DFT results

Y3SnN2 [P63/mmc] | r²SCAN | calculated Eg: 0.00 eV
BaPbIn4O8 [Pm] | r²SCAN | calculated Eg: 2.58 eV